Simulation summary

When Zn₅HgS₄Te₂ (space group R3, no. 146) is calculated with HISS, the unit cell volume (hexagonal axes, 36 atoms) is 838.3 Å³.

We ran vdW-DF3-opt2 on Y₅N (space group C2/m, no. 12) and found that its cell volume V is 309.7 Å³, its number of atoms in the cell is 12 and its volume per atom is 25.81 Å³.

We ran HSE06 on CsVF3 (space group R-3m) and found that its cell volume V (hexagonal axes, Z = 9) is 789.8 Å³.

When YWC2 (space group Pnma) is calculated with r2SCAN, the cell volume V is 208.3 Å³, the number of formula units Z is 4 and the volume per atom is 13.02 Å³.

We ran r2SCAN on SnGeSiO6 (space group P312) and found that its unit-cell volume (9 atoms) is 86.40 Å³ and its volume per atom is 9.600 Å³.

We ran r2SCAN on NiBa₃Ge₅ (space group R32, no. 155) and found that its volume of the unit cell (hexagonal axes, Z = 3) is 719.5 Å³.

When GaInO₂ (space group Cmmm, no. 65) is calculated with SevenNet-l3i5 (machine-learned potential), the unit cell volume (16 atoms) is 321.8 Å³.

When Ti₂ZrErP₂ (space group I4mm, no. 107) is calculated with HSE12s (remark: doubtful), the cell volume is 210.5 Å³ and the number of formula units Z is 2.

We ran r2SCAN on NbZrGe (space group Pnma, no. 62) and found that its volume of the conventional unit cell (Z = 4) is 223.2 Å³ and its volume per atom is 18.60 Å³.

When AuCo₂Hf (space group P4/mmm, no. 123) is calculated with PET-OMat-S (machine-learned potential), the unit-cell volume (Z = 1) is 57.61 Å³.

When VZrGe (space group I4/mmm, no. 139) is calculated with HSE06, the volume of the conventional unit cell (Z = 4) is 200.3 Å³.

When GaAu₂Ti₂ (space group Cmmm, no. 65) is calculated with r2SCAN, the unit cell volume is 168.0 Å³, the number of formula units Z is 2 and the volume per atom is 16.80 Å³.

When rock-salt MgS is calculated with r2SCAN+D3, the conventional cell volume is 138.2 Å³ and the number of formula units Z is 4.

We ran PBEsol on AlLuO₃ (space group R32, no. 155) and found that its cell volume V (hexagonal axes) is 331.0 Å³ and its number of formula units Z is 6.

When Pb3CdSe4 (space group Amm2) is calculated with GFN1-xTB (tight binding), the volume of the conventional unit cell (16 atoms) is 413.1 Å³.

We ran PBEsol on CdBa₂Se₃ (space group Pnma, no. 62) and found that its unit cell volume (24 atoms) is 724.3 Å³.